Computed values

| compound | system | functional | tensile surface stress averaged over directions [N/m] |
|---|---|---|---|
| chi-WCo3 | (10-11)-oriented surface, outermost layer WCo, subsurface 2 Co | r²SCAN | 1.6 |